Computed values

Calculations on orthorhombic CaSO₄ (#63) with r2SCAN meta-GGA yield a unit cell volume of 331.1 Å³, a number of formula units Z of 4 and a volume per atom of 13.80 Å³.